{"formula": "Mn5LiO6", "sg": "C222", "xc": "r2SCAN+U", "magnetic moment per formula unit [μB]": 4.00}
{"formula": "Bi4Pb7Te11Se2", "sg": "C2/m", "xc": "r2SCAN+rVV10", "magnetic moment per formula unit [μB]": 0.00}
{"formula": "Pt5TaSi", "sg": "P4/mmm", "xc": "DFT (r2SCAN)", "magnetic moment per formula unit [μB]": 0.00}
{"formula": "NbVO4", "sg": "I-4m2", "xc": "HSEsol", "remark": "another spin order may be lower", "magnetic moment per formula unit [μB]": 2.00}
{"formula": "MoI2", "sg": "Cmce", "xc": "optB86b-vdW", "magnetic moment per formula unit [μB]": 0.00}
{"formula": "BeLuF5", "sg": "I2_12_12_1", "xc": "DFT (r2SCAN)", "magnetic moment per formula unit [μB]": 0.00}
{"formula": "AlPtSc", "sg": "Pnma", "xc": "DFT (r2SCAN)", "magnetic moment per formula unit [μB]": 0.00}
{"formula": "Ba3NiIr2O9", "sg": "P63/mmc", "xc": "DFT (r2SCAN)", "magnetic moment per formula unit [μB]": 6.0}